According to DFT-r2SCAN, Sc2Fe3Be (P63/mmc) has a cell volume (Z = 2) of 168.6 Å³.
At the DFT-r2SCAN level, trigonal indium gallium aluminum antimonide InGa4AlSb6 (#156) shows a unit cell volume (12 atoms) of 360.3 Å³.
According to DFT-r2SCAN, In2GaPBi2 (P3m1) has a conventional cell volume (6 atoms) of 191.3 Å³ and a volume per atom of 31.88 Å³.
At the PET-OMat-S (machine-learned potential) level, monoclinic Cr-Ir compound Cr9Ir (#12) shows a unit cell volume (Z = 2) of 238.7 Å³.
At the DFT-r2SCAN level, monoclinic Pd2Ba2Si3Ge3 (#5) shows a unit-cell volume of 416.1 Å³, a number of atoms in the cell of 20 and a volume per atom of 20.80 Å³.
According to DFT-PBE, CaNi4O8 (R-3m) has a unit cell volume (hexagonal axes) of 477.3 Å³, a number of formula units Z of 3 and a volume per atom of 12.24 Å³.
At the DFT-PBEsol level, rhombohedral Au-In-Sn-Bi compound Au3InSnBi (#146) shows a unit cell volume (hexagonal axes) of 408.9 Å³ and a number of formula units Z of 3.
At the SCAN level, Hf4NiSi (I422) shows a conventional cell volume (12 atoms) of 212.7 Å³.
At the rSCAN level, Ga5P4As (I-4m2) shows a unit cell volume (20 atoms) of 414.3 Å³.
At the DFT-HSE06 level, chalcopyrite lithium indium ditelluride shows a unit cell volume (Z = 4) of 530.1 Å³ and a volume per atom of 33.13 Å³.
At the SCAN level, CsCl-type HgLu shows a cell volume V of 45.70 Å³ and a number of atoms in the cell of 2.
At the DFT-PBEsol level, trigonal Au-Pb-Bi compound AuPbBi (#156) shows a unit cell volume of 84.26 Å³ and a number of formula units Z of 1.
At the DFT-PBEsol level, orthorhombic titanium niobium carbide TiNb3C4 (#25) shows a unit cell volume of 93.00 Å³ and a number of formula units Z of 1.
According to DFT-r2SCAN, tetragonal Mn-Ga-Al compound Mn5Ga2Al (#139) has a cell volume (Z = 2) of 224.5 Å³ and a volume per atom of 14.03 Å³.
According to DFT-r2SCAN, Al (P4132) has a cell volume (20 atoms) of 329.0 Å³ and a volume per atom of 16.45 Å³.
At the DFT-PBEsol level, rock-salt lanthanum monoselenide shows a cell volume (8 atoms) of 218.2 Å³.
According to SevenNet-l3i5 (machine-learned potential), orthorhombic platinum cobalt boride PtCoB2 (#31) has a unit cell volume (8 atoms) of 77.12 Å³.
At the DFT-r2SCAN level, orthorhombic yttrium nickel silicide Y3Ni4Si4 (#71) shows a unit cell volume of 363.4 Å³ and a number of formula units Z of 2.
According to DFT-PBEsol, AgBSi (P63/mmc) has a unit cell volume of 82.13 Å³, a number of atoms in the cell of 6 and a volume per atom of 13.69 Å³.
At the DFT-PBEsol level, orthorhombic In3BP4 (#47) shows a cell volume (Z = 1) of 151.3 Å³.
According to DFT-r2SCAN, monoclinic aluminum rhodium zirconium oxide AlRhZrO5 (#9) has a volume of the conventional unit cell of 1651 Å³, a number of atoms in the cell of 160 and a volume per atom of 10.32 Å³.
At the DFT-HSE06 level, cubic Hf-Au-Al compound HfAuAl (#216) shows a volume of the unit cell of 244.4 Å³ and a number of formula units Z of 4.
According to DFT-PBE, monoclinic scandium manganese cobalt phosphide Sc2Mn9Co3P7 (#6) has a conventional cell volume (Z = 1) of 254.5 Å³.
According to MACE-MPA-0 (machine-learned potential), tetragonal Ti-Nb-Co compound Ti4NbCo (#123) (remark: doubtful: it relaxed to a cell whose proportions differ from the given one's by over 8%) has a unit-cell volume (6 atoms) of 95.67 Å³.
According to AM05, hexagonal Ag2La2SbP (#187) has a volume of the conventional unit cell of 142.6 Å³ and a number of atoms in the cell of 6.
At the MACE-MPA-0 (machine-learned potential) level, Ti2GaN (R3m) shows a unit-cell volume (hexagonal axes) of 157.2 Å³ and a number of atoms in the cell of 12.
At the DFT-r2SCAN level, cubic Y-Th-Mn compound YThMn4 (#216) shows a unit-cell volume (Z = 4) of 481.9 Å³.
At the optB88-vdW level, AlB2-type lutetium diboride (#191) shows a conventional cell volume of 33.54 Å³ and a number of formula units Z of 1.
According to MACE-MPA-0 (machine-learned potential), HfSi7C8 (P3m1) has a cell volume V (Z = 1) of 180.4 Å³ and a volume per atom of 11.27 Å³.
According to r2SCAN+D4, rhombohedral niobium(IV) telluride (NbTe2) (#167) has a unit-cell volume (hexagonal axes) of 3636 Å³, a number of formula units Z of 42 and a volume per atom of 28.86 Å³.
At the PET-MAD-S 1.6 (machine-learned potential) level, stannite-type CdCu2SiTe4 shows a unit cell volume of 448.6 Å³, a number of formula units Z of 2 and a volume per atom of 28.04 Å³.
According to DFT-PBEsol, cubic Rb2AsAgCl6 (#225) has a conventional cell volume of 1063 Å³ and a number of atoms in the cell of 40.